At the DFT (r2SCAN) level, HfZn2Ge (space group P4/mmm, No. 123) shows a density of states at the Fermi energy of 0.34 per eV per atom.

At the DFT (r2SCAN) level, V5WAl2 (space group Pbam, No. 55) shows a density of states at the Fermi energy of 0.73 per eV per atom.

According to DFT (r2SCAN), Hf3Sn (space group I4/mmm) has a density of states at the Fermi energy of 0.56 per eV per atom.

At the r²SCAN+rVV10 level, BaMgBiSb (space group I4/mmm, No. 139) shows a density of states at the Fermi energy of 0.18 per eV per atom.

At the DFT (r2SCAN) level, VNiB2 (space group Pnma, No. 62) shows a density of states at the Fermi energy of 0.38 per eV per atom.

At the DFT (r2SCAN) level, Sr2Au6GeSi (space group Pmmn, No. 59) shows a density of states at the Fermi energy of 0.39 per eV per atom.

According to DFT (r2SCAN), Mg2Cu2AgZn5 (space group P4/mbm, No. 127) has a density of states at the Fermi energy of 0.30 per eV per atom.

According to DFT (r2SCAN), rock-salt LuSe has a density of states at the Fermi energy of 0.46 per eV per atom.

According to DFT (r2SCAN), Hf5Al3 (space group P63/mcm, No. 193) has a density of states at the Fermi energy of 0.80 per eV per atom.

According to DFT (r2SCAN), Y5Fe2Ag (space group I4/mcm, No. 140) has a density of states at the Fermi energy of 0.73 per eV per atom.

At the DFT (r2SCAN) level, KEu2MoO6 (space group C2/m, No. 12) shows a density of states at the Fermi energy of 0.92 per eV per atom.

At the DFT (r2SCAN) level, CaRhPdGe2 (space group I-4m2, No. 119) shows a density of states at the Fermi energy of 0.53 per eV per atom.

According to DFT (r2SCAN), PdCu12Au3 (space group P4/mmm) has a density of states at the Fermi energy of 0.23 per eV per atom.

At the DFT (r2SCAN) level, Y2Ni2Al (space group Cmmm, No. 65) shows a density of states at the Fermi energy of 0.53 per eV per atom.

According to DFT (r2SCAN), Cr3Pt5 (space group Cmmm, No. 65) has a density of states at the Fermi energy of 0.85 per eV per atom.

According to DFT (r2SCAN), MgMnCr2Se6 (space group R3) has a density of states at the Fermi energy of 0.035 per eV per atom.